Simulation summary

Within HSE06, Ni₁₂AlAgCu₂ (#2) (ε_biax = -1.5% in the (010) plane) is found to have a magnetic moment of 0.57 μB/atom.